DFT results

La2InAlO6 (P21/c); r2SCAN; net moment per formula unit: 0.00 μB
Ca2ZnN2 (I4/mmm); r2SCAN; net moment per formula unit: 0.00 μB
KSmF4 (Pnma); PBEsol (remark: other calculations of this phase find no net moment); net moment per formula unit: 5.00 μB
NbWTe4 (P-1); r2SCAN; net moment per formula unit: 0.00 μB
Cu2MgHfO4 (P2/m); r2SCAN+U; net moment per formula unit: 0.00 μB
V6AuSi (Pm-3); r2SCAN; net moment per formula unit: 3.32 μB
MnTh2N3 (Immm); r2SCAN; net moment per formula unit: 0.00 μB
Zr2SiSb3 (P-4m2); r2SCAN; net moment per formula unit: 0.00 μB
CsPbBrF2 (P4mm); r2SCAN; net moment per formula unit: 0.00 μB
Fe2SeTe (P-6m2); PBE (remark: another spin order may be lower); net moment per formula unit: 4.46 μB
CoFeSb (P4/nmm); PBEsol (remark: doubtful: two programs disagree under PBEsol; another spin order may be lower); net moment per formula unit: 2.51 μB
Pr2Al5Si (Amm2); r2SCAN (remark: 4f moments left out); net moment per formula unit: 0.00 μB
Fe3Sn (Pm-3m); PBEsol; net moment per formula unit: 6.51 μB
Sr4Co3O10 (P21/c); r2SCAN (remark: the magnetic order is undecided); net moment per formula unit: 3.00 μB
CaBi2SiO6 (P21/m); r2SCAN; net moment per formula unit: 0.00 μB
Mn2VO4 (C2/c); r2SCAN (remark: the magnetic order is undecided); net moment per formula unit: 0.00 μB
Ca8In16O31S (R3m); r2SCANh; net moment per formula unit: 0.00 μB
Mg3Si6As8 (R-3m); LAK; net moment per formula unit: 0.00 μB
La2Ni2Sn (Immm); r2SCAN; net moment per formula unit: 0.00 μB
Sr2P (P-3m1); r2SCAN; net moment per formula unit: 0.00 μB
Cr5B3 (I4/mcm); MS2; net moment per formula unit: 0.00 μB
U2Be (P6/mmm); r2SCAN; net moment per formula unit: 0.00 μB
Hf5Mn4Cu (P4/mmm); N12 (remark: other calculations of this phase find no net moment); net moment per formula unit: 1.43 μB
corundum-type Mn2O3 (R-3c); PBEsol; net moment per formula unit: 4.0 μB
NaBi3O4Cl2 (Amm2); r2SCANh; net moment per formula unit: 0.00 μB
BaGa2Se4 (Cccm); HSE06; net moment per formula unit: 0.00 μB
Na6TiV2F18 (P-3m1); r2SCAN (remark: another spin order may be lower); net moment per formula unit: 2.00 μB
Ca2Hf5O12 (P-1); r2SCAN; net moment per formula unit: 0.00 μB
Sc4GaS2 (Cmcm); r2SCAN+rVV10; net moment per formula unit: 0.00 μB
Cs3Sc2PuS6 (C2/m); r2SCAN+rVV10; net moment per formula unit: 0.00 μB
YFe4As2 (P42/mnm); r2SCAN; net moment per formula unit: 10.55 μB
Na4Nb3SbO12 (R-3); r2SCAN; net moment per formula unit: 0.00 μB